DFT results

Task: estimate the r2SCAN with HSE06 band edges result for Si on Al's site in ZnAl2O4 spinel [Fd-3m] (in the growth that favours it most).
Answer: formation energy at the VBM for charge state +1 -2.84 eV and formation energy at the VBM for charge state 0 3.08 eV

Q: What does r2SCAN give for Ti6Mn5Rh [Immm]?
A: The avg. Bader charge (Ti) is 1.18 e, the avg. Bader charge (Mn) is -1.03 e and the avg. Bader charge (Rh) is -1.90 e.

Q: What does r2SCAN give for Ti3NbAl4 [Pm]?
A: The volumetric mass density is 4.409 g/cc, the mean nearest-neighbor separation is 2.722 Å, the lattice constant a is 5.211 Å, the b is 4.559 Å, the c-axis lattice parameter is 5.460 Å and the conventional unit cell angle β is 90.17 °.

Q: What does r2SCAN+rVV10 give for As3Ba6S [P21/c]?
A: The S-site Vzz is -1.44 ×10²¹ V/m², the ηQ(S) is 0.90, the magnitude of CQ(S) is 2.42 MHz and the highest ν_NQR(S) is 1.37 MHz.

Q: What does r2SCAN give for B2Nb2Ti [P4/mbm]?
A: The Eliashberg coupling constant λ is 0.41, the Σλ_ν/λ for the three lowest phonon branches (ν = 1–3) is 15 %, the Tc is 0.69 K, the anisotropic superconducting transition temperature is 0.83 K, the Tc (McMillan) is 0.77 K and the Tc (Allen-Dynes) is 0.79 K.

Task: estimate the r2SCAN result for hafnium dodecaboride (HfB12) [Fm-3m].
Answer: net magnetic moment μ 0.0 μB/atom

Q: What does r2SCAN+rVV10 give for CrSe4V [P-6m2]?
A: The 11 component of the elastic stiffness tensor in Voigt notation is 133 GPa, the 12 component of the elastic stiffness tensor in Voigt notation is 41.5 GPa, the 13 component of the elastic stiffness tensor in Voigt notation is 10.8 GPa, the 33 component of the elastic stiffness tensor in Voigt notation is 41.7 GPa and the 44 component of the elastic stiffness tensor in Voigt notation is 10.2 GPa.

Task: estimate the r2SCAN with HSE06 band edges result for V_Zn in P10Zn7 [Fdd2] (site 16b at 0.11 0.29 0.67) (remark: further charges may be stable).
Answer: no. of unpaired e⁻ (charge -1) 1 and no. of unpaired e⁻ (charge -2) 0.00

Task: estimate the r2SCAN result for MgSc4 [I4/mmm].
Answer: ρλ figure of merit along the worst transport axis 37.6 ×10⁻¹⁶ Ω m² and spin polarization of the current -21 %

Q: What does r2SCAN give for VMnIrAl [F-43m]?
A: The N(EF) including spin-orbit coupling is 0.11 per eV per atom and the spin-orbit-corrected cohesive energy E_coh is 5.04 eV/atom.

Task: estimate the r2SCAN result for wurtz-stannite Ag2CdS4Si.
Answer: 44 component of the elastic stiffness tensor in Voigt notation 13.3 GPa, 55 component of the elastic stiffness tensor in Voigt notation 15.6 GPa and 66 component of the elastic stiffness tensor in Voigt notation 13.7 GPa

Task: estimate the r2SCAN shifted to the HSE06 gap result for CsO4STl [Cmcm].
Answer: refractive index extrapolated to infinite wavelength 1.73, high-frequency dielectric constant 2.98, refractive index at 589 nm 1.75, long-wavelength birefringence 0.015, birefringence at a wavelength of 589 nm 0.016 and Vd 38

Task: estimate the TM result for AgInTi3Zr3 [R3].
Answer: atomic volume 19 Å^3/atom

Task: estimate the r2SCAN result for Al2Cu2Sr [I4/mmm].
Answer: compression modulus 66 GPa

Task: estimate the r2SCAN result for MoN2Ti [P63/mmc].
Answer: gravimetric O2 uptake in the first step 3.7 %

Q: What does HSE06+SOC give for valence-band holes in zinc gallate (ZnGa2O4) [Imma]?
A: The maximum power factor divided by relaxation time at 300 K is 26 ×10¹⁰ W/(m K² s), the maximum power factor divided by relaxation time at 600 K is 36 ×10¹⁰ W/(m K² s) and the maximum power factor divided by relaxation time at 900 K is 45 ×10¹⁰ W/(m K² s).